First-principles data

Q: What does r2SCAN+rVV10 give for C5H8N2O4S in P21/c?
A: The electrons per atom (filled shells, N 2p) is 3.9, the band centre from the valence band top (filled shells, N 2p) is -5.91 eV, the electrons per atom (filled shells, S 3p) is 1.3 and the band centre from the valence band top (filled shells, S 3p) is -6.85 eV.

Q: What does r2SCAN+rVV10 give for glassy Si0.66La0.34O1.447N0.255 (remark: a learned potential made the glass)?
A: The Cahill-Pohl minimum thermal conductivity at 300 K is 0.95 W/(m K), the Cahill-Pohl minimum thermal conductivity at high temperature is 1.1 W/(m K), the longitudinal speed of sound is 5.26 km/s and the transverse speed of sound is 2.91 km/s.

Task: estimate the B3LYP result for ditantalum pentoxide (Ta2O5) in C2/m, No. 12 (+4.5% [001]/[010] shear strain).
Answer: computed band gap 5.01 eV
Measurements on unstrained Ta2O5 (phase not stated) find a band gap of 4.2 eV (300 K).

Q: What does DFT-r2SCAN give for Au7InGe2 in I4/mmm, No. 139?
A: The colour CIELAB (L*) is 86, the colour CIELAB (a*) is 3, the colour CIELAB (b*) is 7 and the colour CIELAB (C*) is 7.

Q: What does DFT-r2SCAN give for Ba3IrO6 in C2/m, No. 12?
A: The highest mode slope is 6.9 cm-1/GPa, the highest mode Gruneisen parameter is 0.93, the least Gruneisen parameter of modes from 50 cm-1 is 0.15 and the bulk modulus is 98 GPa.

Q: What does DFT-HSE06 give for ScSbO4 in I41/a?
A: The energy of formation is -2.31 eV per atom.

Q: What does DFT-r2SCAN give for Li2Nb2OsIrGa2 in P-4m2?
A: The electrons per atom (filled shells, Nb 4d) is 4.3, the band centre from the Fermi level (filled shells, Nb 4d) is -2.11 eV, the electrons per atom (filled shells, Os 5d) is 7.0, the band centre from the Fermi level (filled shells, Os 5d) is -2.39 eV, the electrons per atom (filled shells, Ir 5d) is 7.9 and the band centre from the Fermi level (filled shells, Ir 5d) is -2.97 eV.

Q: What does DFT-r2SCAN give for SrMg2Au2 in P4/mmm, No. 123?
A: The reflectance (450 nm) is 77 %, the reflectance (550 nm) is 80 %, the reflectance (633 nm) is 81 % and the reflectance (650 nm) is 81 %.

Task: estimate the r2SCAN+rVV10 result for C5H4O2S3 in P2_1/c, No. 14.
Answer: electron density of states mass 6.2 m_e, effective density of conduction states at 300 K 3.9e+20 per cm³, distance to the next conduction band 0.00 eV, hole mass 7.7 m_e, hole density of states mass 8.9 m_e and effective density of valence states at 300 K 6.7e+20 per cm³

Task: estimate the r2SCAN+rVV10 result for K3NpPu3S8 in R-3m, No. 166.
Answer: energy above hull 8 meV/atom, cohesive energy 4.84 eV/atom, density 5.25 g/cm³ and formation energy with spin-orbit coupling -1.919 eV/atom

Q: What does DFT-r2SCAN give for ordered CsCaP0.5As0.5 in P2_1/m, No. 11?
A: The volume is 36.1 Å³ per atom.

Q: What does DFT-r2SCAN give for In4SnS8 in R3m (remark: signs depend on the cell's orientation)?
A: The ions' part of the Pockels coefficient (r33) is 0.69 pm/V, the ions' part of the Pockels coefficient (r22) is 0.14 pm/V, the ions' part of the Pockels coefficient (r13) is -0.47 pm/V and the ions' part of the Pockels coefficient (r51) is -0.05 pm/V.